{"compound": "Nb2Co2GaBi", "space_group": "No. 122", "system": "300 K", "method": "DFT-r2SCAN", "frequency below which heat is carried in 100 nm grains (50%) [cm-1]": 84, "frequency below which heat is carried in 100 nm grains (90%) [cm-1]": 180}
{"compound": "barium metaphosphate (BaP2O6)", "space_group": "No. 14", "system": "300 K", "method": "DFT-r2SCAN", "frequency below which heat is carried in 100 nm grains (50%) [cm-1]": 64, "frequency below which heat is carried in 100 nm grains (90%) [cm-1]": 508}
{"compound": "NiFeS4", "space_group": "No. 14", "system": "300 K", "method": "DFT-r2SCAN", "frequency below which heat is carried in 100 nm grains (50%) [cm-1]": 133, "frequency below which heat is carried in 100 nm grains (90%) [cm-1]": 268}
{"compound": "EuBi2O4I", "space_group": "No. 123", "system": "600 K", "method": "DFT-r2SCAN", "frequency below which heat is carried in 100 nm grains (50%) [cm-1]": 73, "frequency below which heat is carried in 100 nm grains (90%) [cm-1]": 317}
{"compound": "ScVSbO6", "space_group": "No. 15", "system": "300 K", "method": "r2SCAN+U", "frequency below which heat is carried in 100 nm grains (50%) [cm-1]": 94, "frequency below which heat is carried in 100 nm grains (90%) [cm-1]": 262}
{"compound": "TlErSe2", "space_group": "No. 166", "system": "600 K", "method": "r2SCAN+rVV10", "frequency below which heat is carried in 100 nm grains (50%) [cm-1]": 52, "frequency below which heat is carried in 100 nm grains (90%) [cm-1]": 147}
{"compound": "PbAs2O4", "space_group": "P21/c", "system": "at 600 K", "method": "DFT-r2SCAN", "frequency below which heat is carried in 100 nm grains (50%) [cm-1]": 29, "frequency below which heat is carried in 100 nm grains (90%) [cm-1]": 627}
{"compound": "Ge2Se3", "space_group": "No. 166", "system": "300 K", "method": "r2SCAN+rVV10", "frequency below which heat is carried in 100 nm grains (50%) [cm-1]": 64, "frequency below which heat is carried in 100 nm grains (90%) [cm-1]": 124}
{"compound": "V5S6", "space_group": "No. 163", "system": "300 K", "method": "DFT-r2SCAN", "frequency below which heat is carried in 100 nm grains (50%) [cm-1]": 95, "frequency below which heat is carried in 100 nm grains (90%) [cm-1]": 182}
{"compound": "γ-trisilicon tetranitride", "space_group": "No. 227", "system": "600 K", "method": "DFT-r2SCAN", "frequency below which heat is carried in 100 nm grains (50%) [cm-1]": 269, "frequency below which heat is carried in 100 nm grains (90%) [cm-1]": 564}
{"compound": "CdZn4S5", "space_group": "No. 156", "system": "300 K", "method": "DFT-r2SCAN", "frequency below which heat is carried in 100 nm grains (50%) [cm-1]": 65, "frequency below which heat is carried in 100 nm grains (90%) [cm-1]": 133}
{"compound": "luzonite-type InGa3N4", "system": "300 K", "method": "DFT-r2SCAN", "frequency below which heat is carried in 100 nm grains (50%) [cm-1]": 150, "frequency below which heat is carried in 100 nm grains (90%) [cm-1]": 236}
{"compound": "monoclinic Cu2SiS3", "system": "300 K", "method": "DFT-r2SCAN", "frequency below which heat is carried in 100 nm grains (50%) [cm-1]": 48, "frequency below which heat is carried in 100 nm grains (90%) [cm-1]": 157}
{"compound": "calcium zirconium trioxide (CaZrO3)", "space_group": "No. 63", "system": "600 K", "method": "DFT-r2SCAN", "frequency below which heat is carried in 100 nm grains (50%) [cm-1]": 133, "frequency below which heat is carried in 100 nm grains (90%) [cm-1]": 377}
{"compound": "pyrite-type PtP2", "space_group": "Pa-3", "system": "at 300 K", "method": "DFT-r2SCAN", "frequency below which heat is carried in 100 nm grains (50%) [cm-1]": 116, "frequency below which heat is carried in 100 nm grains (90%) [cm-1]": 272}
{"compound": "MgFeIrO6", "space_group": "No. 163", "system": "600 K", "method": "r2SCAN+U", "frequency below which heat is carried in 100 nm grains (50%) [cm-1]": 78, "frequency below which heat is carried in 100 nm grains (90%) [cm-1]": 263}
{"compound": "orthorhombic distrontium silicide", "system": "600 K", "method": "DFT-r2SCAN", "frequency below which heat is carried in 100 nm grains (50%) [cm-1]": 46, "frequency below which heat is carried in 100 nm grains (90%) [cm-1]": 128}
{"compound": "K2Zn2Be2Si3O11", "space_group": "No. 74", "system": "600 K", "method": "DFT-r2SCAN", "frequency below which heat is carried in 100 nm grains (50%) [cm-1]": 65, "frequency below which heat is carried in 100 nm grains (90%) [cm-1]": 459}
{"compound": "Chinese purple (BaCuSi2O6)", "space_group": "No. 142", "system": "300 K", "method": "DFT-r2SCAN", "frequency below which heat is carried in 100 nm grains (50%) [cm-1]": 141, "frequency below which heat is carried in 100 nm grains (90%) [cm-1]": 405}
{"compound": "Co3Cr4(PO4)6", "space_group": "No. 2", "system": "300 K", "method": "r2SCAN+U", "frequency below which heat is carried in 100 nm grains (50%) [cm-1]": 81, "frequency below which heat is carried in 100 nm grains (90%) [cm-1]": 249}
{"compound": "CdPt3O6", "space_group": "No. 65", "system": "300 K", "method": "DFT-r2SCAN", "frequency below which heat is carried in 100 nm grains (50%) [cm-1]": 115, "frequency below which heat is carried in 100 nm grains (90%) [cm-1]": 239}
{"compound": "BaBe(PO4)F", "space_group": "Cc", "system": "at 300 K", "method": "DFT-r2SCAN", "frequency below which heat is carried in 100 nm grains (50%) [cm-1]": 77, "frequency below which heat is carried in 100 nm grains (90%) [cm-1]": 492}
{"compound": "Ca2MgP2", "space_group": "No. 36", "system": "600 K", "method": "DFT-r2SCAN", "frequency below which heat is carried in 100 nm grains (50%) [cm-1]": 74, "frequency below which heat is carried in 100 nm grains (90%) [cm-1]": 215}
{"compound": "MnV4Se8", "space_group": "F-43m", "system": "at 300 K", "method": "DFT-r2SCAN", "frequency below which heat is carried in 100 nm grains (50%) [cm-1]": 50, "frequency below which heat is carried in 100 nm grains (90%) [cm-1]": 94}
{"compound": "KGaPH", "space_group": "No. 156", "system": "300 K", "method": "DFT-r2SCAN", "frequency below which heat is carried in 100 nm grains (50%) [cm-1]": 78, "frequency below which heat is carried in 100 nm grains (90%) [cm-1]": 139}
{"compound": "Ca2NiMnO6", "space_group": "P312", "system": "at 600 K", "method": "r2SCAN+U", "frequency below which heat is carried in 100 nm grains (50%) [cm-1]": 119, "frequency below which heat is carried in 100 nm grains (90%) [cm-1]": 334}
{"compound": "AcHICl", "space_group": "R3m", "system": "at 600 K", "method": "r2SCAN+rVV10", "frequency below which heat is carried in 100 nm grains (50%) [cm-1]": 45, "frequency below which heat is carried in 100 nm grains (90%) [cm-1]": 90}
{"compound": "PbZrO4", "space_group": "I41md", "system": "at 600 K", "method": "DFT-r2SCAN", "frequency below which heat is carried in 100 nm grains (50%) [cm-1]": 80, "frequency below which heat is carried in 100 nm grains (90%) [cm-1]": 222}
{"compound": "BaSm2PdO5", "space_group": "No. 127", "system": "600 K", "method": "DFT-r2SCAN", "frequency below which heat is carried in 100 nm grains (50%) [cm-1]": 75, "frequency below which heat is carried in 100 nm grains (90%) [cm-1]": 380}
{"compound": "NiMn2O4", "space_group": "Imma", "system": "at 300 K", "method": "r2SCAN+U", "frequency below which heat is carried in 100 nm grains (50%) [cm-1]": 104, "frequency below which heat is carried in 100 nm grains (90%) [cm-1]": 307}
{"compound": "Sr2LaTaN4", "space_group": "No. 31", "system": "600 K", "method": "DFT-r2SCAN", "frequency below which heat is carried in 100 nm grains (50%) [cm-1]": 59, "frequency below which heat is carried in 100 nm grains (90%) [cm-1]": 142}
{"compound": "pyrochlore Tm2Mn2O7", "system": "600 K", "method": "r2SCAN+U", "frequency below which heat is carried in 100 nm grains (50%) [cm-1]": 80, "frequency below which heat is carried in 100 nm grains (90%) [cm-1]": 426}